First-principles data

crystal, symmetry, theory, remark, result
PdRh₂B₂, Cc, r2SCAN, -, energy above the convex hull 79 meV per atom; E_coh per atom 5.78 eV atom⁻¹; total DOS at the Fermi energy 0.30 per eV per atom; Sommerfeld parameter γ from the bare DOS at E_F 3.55 mJ/(mol K²); theoretical density 9.77 g/cm^3
AuPdScY, Amm2, r2SCAN, -, energy above the convex hull 52 meV per atom; E_coh per atom 4.80 eV atom⁻¹; total DOS at the Fermi energy 0.60 per eV per atom; Sommerfeld parameter γ from the bare DOS at E_F 5.64 mJ/(mol K²); theoretical density 8.54 g/cm^3; formation energy with SOC -0.902 eV atom⁻¹
SnPtNd, Pnma, r2SCAN, 4f levels left out, energy above the convex hull 0.0 meV per atom; total DOS at the Fermi energy 0.50 per eV per atom; Sommerfeld parameter γ from the bare DOS at E_F 3.57 mJ/(mol K²); theoretical density 10.93 g/cm^3; formation energy with SOC -1.123 eV atom⁻¹
Al₄Pd₂ScSr, Amm2, r2SCAN, -, energy above the convex hull 91 meV per atom; E_coh per atom 4.20 eV atom⁻¹; total DOS at the Fermi energy 0.55 per eV per atom; Sommerfeld parameter γ from the bare DOS at E_F 10.40 mJ/(mol K²); theoretical density 4.87 g/cm^3
Mn₂TlCs₃Br₉, P3̄m1, r2SCAN+U+rVV10, -, energy above the convex hull 36 meV per atom; total DOS at the Fermi energy 0.15 per eV per atom; Sommerfeld parameter γ from the bare DOS at E_F 5.4 mJ/(mol K²); theoretical density 4.78 g/cm^3; formation energy with SOC -1.482 eV atom⁻¹
GaMo₂Ti, Ama2, r2SCAN, -, energy above the convex hull 48 meV per atom; E_coh per atom 4.96 eV atom⁻¹; total DOS at the Fermi energy 0.97 per eV per atom; Sommerfeld parameter γ from the bare DOS at E_F 9.16 mJ/(mol K²); theoretical density 8.42 g/cm^3
PtRuSb₆, C2/m, r2SCAN+rVV10, -, energy above the convex hull 0.0 meV per atom; E_coh per atom 4.04 eV atom⁻¹; total DOS at the Fermi energy 0.003 per eV per atom; Sommerfeld parameter γ from the bare DOS at E_F 0.056 mJ/(mol K²); theoretical density 8.41 g/cm^3; formation energy with SOC -0.335 eV atom⁻¹
Cu₃Se₂S, Cmcm, r2SCAN, -, energy above the convex hull 0.0 meV per atom; E_coh per atom 3.52 eV atom⁻¹; total DOS at the Fermi energy 0.32 per eV per atom; Sommerfeld parameter γ from the bare DOS at E_F 4.50 mJ/(mol K²); theoretical density 5.69 g/cm^3
La6MgZn5, Immm, r2SCAN, -, energy above the convex hull 7 meV per atom; E_coh per atom 3.01 eV atom⁻¹; total DOS at the Fermi energy 0.99 per eV per atom; Sommerfeld parameter γ from the bare DOS at E_F 28.1 mJ/(mol K²); theoretical density 6.05 g/cm^3
Sc2Pd3Si2, Pbam, r2SCAN, -, energy above the convex hull 0.0 meV per atom; E_coh per atom 5.22 eV atom⁻¹; total DOS at the Fermi energy 0.30 per eV per atom; Sommerfeld parameter γ from the bare DOS at E_F 4.97 mJ/(mol K²); theoretical density 6.85 g/cm^3
Hf₄C₂Bi, R3̄m, r2SCAN, -, energy above the convex hull 62 meV per atom; E_coh per atom 6.81 eV atom⁻¹; total DOS at the Fermi energy 0.50 per eV per atom; Sommerfeld parameter γ from the bare DOS at E_F 8.19 mJ/(mol K²); theoretical density 12.86 g/cm^3; formation energy with SOC -0.667 eV atom⁻¹
Pt₂NiSc₃, P4/mmm, r2SCAN, -, energy above the convex hull 16 meV per atom; E_coh per atom 5.71 eV atom⁻¹; total DOS at the Fermi energy 0.58 per eV per atom; Sommerfeld parameter γ from the bare DOS at E_F 8.16 mJ/(mol K²); theoretical density 9.49 g/cm^3; formation energy with SOC -1.010 eV atom⁻¹